DFT results

SrCuScS3 in Cmcm, at 600 K; r2SCAN meta-GGA; 3rd-order/2nd-order force ratio in percent for thermal displacements with classical statistics: 29; percentage contribution of four-phonon processes to the scattering of heat-carrying phonons: 18; tunnelling contribution as a percentage of thermal conductivity: 18
MnIn2AlS6 in #15, for T = 300 K; r2SCAN meta-GGA; 3rd-order/2nd-order force ratio in percent for thermal displacements with classical statistics: 19; percentage contribution of four-phonon processes to the scattering of heat-carrying phonons: 16; tunnelling contribution as a percentage of thermal conductivity: 14
FeOF in #62, for T = 600 K; r2SCAN+U; 3rd-order/2nd-order force ratio in percent for thermal displacements with classical statistics: 25; percentage contribution of four-phonon processes to the scattering of heat-carrying phonons: 15; tunnelling contribution as a percentage of thermal conductivity: 16
La3WO6Cl3 in #176, for T = 600 K; r2SCAN meta-GGA; 3rd-order/2nd-order force ratio in percent for thermal displacements with classical statistics: 20; percentage contribution of four-phonon processes to the scattering of heat-carrying phonons: 9; tunnelling contribution as a percentage of thermal conductivity: 22
Nd4N2Se3 in #15, for T = 600 K; r2SCAN meta-GGA; 3rd-order/2nd-order force ratio in percent for thermal displacements with classical statistics: 23; percentage contribution of four-phonon processes to the scattering of heat-carrying phonons: 18; tunnelling contribution as a percentage of thermal conductivity: 25
Mg2MoO4(SeO3) in #4, for T = 300 K; r2SCAN meta-GGA; 3rd-order/2nd-order force ratio in percent for thermal displacements with classical statistics: 15; percentage contribution of four-phonon processes to the scattering of heat-carrying phonons: 15; tunnelling contribution as a percentage of thermal conductivity: 20
La2Pt2O5 in #84, for T = 600 K; r2SCAN meta-GGA; 3rd-order/2nd-order force ratio in percent for thermal displacements with classical statistics: 23; percentage contribution of four-phonon processes to the scattering of heat-carrying phonons: 8; tunnelling contribution as a percentage of thermal conductivity: 9
Ca5Si2N6 in #15, for T = 300 K; r2SCAN meta-GGA; 3rd-order/2nd-order force ratio in percent for thermal displacements with classical statistics: 14; percentage contribution of four-phonon processes to the scattering of heat-carrying phonons: 20; tunnelling contribution as a percentage of thermal conductivity: 27
CoMn2Ti2S8 in #12, for T = 600 K; r2SCAN meta-GGA; 3rd-order/2nd-order force ratio in percent for thermal displacements with classical statistics: 27; percentage contribution of four-phonon processes to the scattering of heat-carrying phonons: 11; tunnelling contribution as a percentage of thermal conductivity: 29
Cr2ZrS4 in #12, for T = 300 K; r2SCAN meta-GGA; 3rd-order/2nd-order force ratio in percent for thermal displacements with classical statistics: 20; percentage contribution of four-phonon processes to the scattering of heat-carrying phonons: 3; tunnelling contribution as a percentage of thermal conductivity: 3
α-Li3AlH6, for T = 300 K; r2SCAN meta-GGA; 3rd-order/2nd-order force ratio in percent for thermal displacements with classical statistics: 20; percentage contribution of four-phonon processes to the scattering of heat-carrying phonons: 7; tunnelling contribution as a percentage of thermal conductivity: 10
SrZrO3 in Pnma, at 600 K; r2SCAN meta-GGA; 3rd-order/2nd-order force ratio in percent for thermal displacements with classical statistics: 20; percentage contribution of four-phonon processes to the scattering of heat-carrying phonons: 18; tunnelling contribution as a percentage of thermal conductivity: 34
CaTiO3 in #14, for T = 300 K; r2SCAN meta-GGA; 3rd-order/2nd-order force ratio in percent for thermal displacements with classical statistics: 14; percentage contribution of four-phonon processes to the scattering of heat-carrying phonons: 7; tunnelling contribution as a percentage of thermal conductivity: 15
gamma-BiB3O6 in P21/c, at 300 K; r2SCAN meta-GGA; 3rd-order/2nd-order force ratio in percent for thermal displacements with classical statistics: 10; percentage contribution of four-phonon processes to the scattering of heat-carrying phonons: 5; tunnelling contribution as a percentage of thermal conductivity: 14
half-Heusler ScRhTe, for T = 300 K; r2SCAN meta-GGA; 3rd-order/2nd-order force ratio in percent for thermal displacements with classical statistics: 16; percentage contribution of four-phonon processes to the scattering of heat-carrying phonons: 5; tunnelling contribution as a percentage of thermal conductivity: 0.00
dolomite-type SrSn(BO3)2 in R-3, at 300 K; r2SCAN meta-GGA; 3rd-order/2nd-order force ratio in percent for thermal displacements with classical statistics: 14; percentage contribution of four-phonon processes to the scattering of heat-carrying phonons: 7; tunnelling contribution as a percentage of thermal conductivity: 3
Cu6TaNbS8 in #115, for T = 600 K; r2SCAN meta-GGA; 3rd-order/2nd-order force ratio in percent for thermal displacements with classical statistics: 26; percentage contribution of four-phonon processes to the scattering of heat-carrying phonons: 18; tunnelling contribution as a percentage of thermal conductivity: 8
MgCrV(PO4)2F2 in #2, for T = 600 K; r2SCAN+U; 3rd-order/2nd-order force ratio in percent for thermal displacements with classical statistics: 19; percentage contribution of four-phonon processes to the scattering of heat-carrying phonons: 27; tunnelling contribution as a percentage of thermal conductivity: 19
Sr3P2S8 in R-3c, at 300 K; r2SCAN+rVV10; 3rd-order/2nd-order force ratio in percent for thermal displacements with classical statistics: 17; percentage contribution of four-phonon processes to the scattering of heat-carrying phonons: 22; tunnelling contribution as a percentage of thermal conductivity: 31
ZnGaON in #29, for T = 600 K; r2SCAN meta-GGA; 3rd-order/2nd-order force ratio in percent for thermal displacements with classical statistics: 24; percentage contribution of four-phonon processes to the scattering of heat-carrying phonons: 13; tunnelling contribution as a percentage of thermal conductivity: 2
herzenbergite (SnS), for T = 300 K; r2SCAN+rVV10; 3rd-order/2nd-order force ratio in percent for thermal displacements with classical statistics: 21; percentage contribution of four-phonon processes to the scattering of heat-carrying phonons: 10; tunnelling contribution as a percentage of thermal conductivity: 5
Mg6MnS8 in #225, for T = 300 K; r2SCAN meta-GGA; 3rd-order/2nd-order force ratio in percent for thermal displacements with classical statistics: 18; percentage contribution of four-phonon processes to the scattering of heat-carrying phonons: 9; tunnelling contribution as a percentage of thermal conductivity: 9
Cu3AsSeS3 in Cm, at 300 K; r2SCAN meta-GGA; 3rd-order/2nd-order force ratio in percent for thermal displacements with classical statistics: 25; percentage contribution of four-phonon processes to the scattering of heat-carrying phonons: 11; tunnelling contribution as a percentage of thermal conductivity: 4
NiScGaO4 in #74, for T = 300 K; r2SCAN+U; 3rd-order/2nd-order force ratio in percent for thermal displacements with classical statistics: 17; percentage contribution of four-phonon processes to the scattering of heat-carrying phonons: 4; tunnelling contribution as a percentage of thermal conductivity: 2
CuMoO4-III, for T = 600 K; r2SCAN meta-GGA; 3rd-order/2nd-order force ratio in percent for thermal displacements with classical statistics: 21; percentage contribution of four-phonon processes to the scattering of heat-carrying phonons: 22; tunnelling contribution as a percentage of thermal conductivity: 19
Ba2GeSe4 in #40, for T = 600 K; r2SCAN+rVV10; 3rd-order/2nd-order force ratio in percent for thermal displacements with classical statistics: 29; percentage contribution of four-phonon processes to the scattering of heat-carrying phonons: 24; tunnelling contribution as a percentage of thermal conductivity: 49
PbFCl-type SrBrF, for T = 300 K; r2SCAN meta-GGA; 3rd-order/2nd-order force ratio in percent for thermal displacements with classical statistics: 18; percentage contribution of four-phonon processes to the scattering of heat-carrying phonons: 14; tunnelling contribution as a percentage of thermal conductivity: 5
Ba2SrSi6O12N2 in #147, for T = 300 K; r2SCAN meta-GGA; 3rd-order/2nd-order force ratio in percent for thermal displacements with classical statistics: 14; percentage contribution of four-phonon processes to the scattering of heat-carrying phonons: 7; tunnelling contribution as a percentage of thermal conductivity: 13
Zr2Pt2GaBi in #122, for T = 300 K; r2SCAN meta-GGA; 3rd-order/2nd-order force ratio in percent for thermal displacements with classical statistics: 14; percentage contribution of four-phonon processes to the scattering of heat-carrying phonons: 3; tunnelling contribution as a percentage of thermal conductivity: 2
TlScS2 in #194, for T = 300 K; r2SCAN meta-GGA; 3rd-order/2nd-order force ratio in percent for thermal displacements with classical statistics: 19; percentage contribution of four-phonon processes to the scattering of heat-carrying phonons: 25; tunnelling contribution as a percentage of thermal conductivity: 6
CaAg2O4 in #88, for T = 600 K; r2SCAN meta-GGA; 3rd-order/2nd-order force ratio in percent for thermal displacements with classical statistics: 22; percentage contribution of four-phonon processes to the scattering of heat-carrying phonons: 8; tunnelling contribution as a percentage of thermal conductivity: 8
PrPS in #62, for T = 600 K; r2SCAN meta-GGA; 3rd-order/2nd-order force ratio in percent for thermal displacements with classical statistics: 24; percentage contribution of four-phonon processes to the scattering of heat-carrying phonons: 8; tunnelling contribution as a percentage of thermal conductivity: 8